Formula & Space group & Method & Remark & Total spin moment [μB/formula unit] \\
\hline
K2MnCl4Br2 & I4/mmm & WC & another spin order may be lower & 3.00 \\
monoclinic Cu$_2$HgSiSeS$_3$ & Cm, no. 8 & r²SCAN & - & 0.00 \\
tetragonal Li$_2$MgCuF$_6$ & P4/mmm, no. 123 & LDA & another spin order may be lower & 0.68 \\
rhombohedral Y$_3$HfFe$_8$ & R3m, no. 160 & r²SCAN & - & 14.11 \\
trigonal Ge$_2$Nb$_2$N$_5$ & P$\bar{3}$m1, no. 164 & r²SCAN & the magnetic order is undecided & 0.96 \\
orthorhombic Na$_3$Zn$_2$Bi$_3$ & Cmcm, no. 63 & r2SCAN+rVV10 & - & 0.00 \\
tetragonal ScCo$_2$Ni$_4$ & I4/mmm, no. 139 & r²SCAN & - & 5.33 \\
trigonal BaRhBiO$_6$ & P312, no. 149 & BEEF-vdW & another spin order may be lower & 2.00 \\